monoclinic Y8As4S3 (space group C2/m, no. 12) by r²SCAN => Drude plasma energy ħΩ_p 3.02 eV, rms band velocity at the Fermi level 4.24 ×10⁵ m/s, resistivity–mean free path product (ρλ) 25.8 ×10⁻¹⁶ Ω m², ωp,min 2.91 eV, plasma frequency along the direction where it is highest 3.12 eV, ρλ along the most favorable axis 24.0 ×10⁻¹⁶ Ω m²
tetragonal Sr2RhPt3Sb4 (space group P-4m2, no. 115) by r²SCAN => Drude plasma energy ħΩ_p 3.97 eV, rms band velocity at the Fermi level 5.00 ×10⁵ m/s, resistivity–mean free path product (ρλ) 17.1 ×10⁻¹⁶ Ω m², ωp,min 2.56 eV, plasma frequency along the direction where it is highest 4.52 eV, ρλ along the most favorable axis 12.8 ×10⁻¹⁶ Ω m²
hexagonal ordered Mg1.5Cd1.5Rh (space group P-62m, no. 189) by r²SCAN => Drude plasma energy ħΩ_p 5.35 eV, rms band velocity at the Fermi level 7.19 ×10⁵ m/s, resistivity–mean free path product (ρλ) 13.6 ×10⁻¹⁶ Ω m², ωp,min 4.24 eV, plasma frequency along the direction where it is highest 5.83 eV, ρλ along the most favorable axis 12.1 ×10⁻¹⁶ Ω m²
rhombohedral CaZr2Ni9 (space group R-3m, no. 166) by r²SCAN => Drude plasma energy ħΩ_p 2.63 eV, rms band velocity at the Fermi level 2.06 ×10⁵ m/s, resistivity–mean free path product (ρλ) 16.7 ×10⁻¹⁶ Ω m², ωp,min 2.24 eV, plasma frequency along the direction where it is highest 2.80 eV, ρλ along the most favorable axis 15.4 ×10⁻¹⁶ Ω m²